Simulation summary

At the Boltzmann equation in PET-OMat, on a structure that the potential relaxed and DFT didn't level, cubic MgNiO2 [Fd-3m] (temperature: 300) shows a four-phonon scattering fraction for heat-carrying phonons at 300 K (BTE, MLIP) of 4.8 %, a mean free path above which phonons carry half of the heat at 300 K (Boltzmann transport, machine-learned potential) of 63.3 nm, a κ_lat (a axis, 300 K, MLIP-BTE) of 18.66 W/(m·K), a BTE-calculated LTC along the b axis at 300 K using a machine-learning force field (MLFF) of 18.66 W/(m·K) and a MLIP-based BTE lattice thermal conductivity along c at 300 K of 18.66 W/(m·K).